DFT results

According to r²SCAN+U, with HSE06's ε∞, Ba₂CuTeO₆ in I4/mmm, no. 139 has a maximum phonon frequency ω_max at Γ (with NAC) of 713 cm-1 and a birefringence Δn at zero frequency of 0.473.
According to r²SCAN, with HSE06's ε∞, the gadolinium gallium oxide GdGaO₃ in Pnma, no. 62 has a maximum phonon frequency ω_max at Γ (with NAC) of 672 cm-1 and a birefringence Δn at zero frequency of 0.22.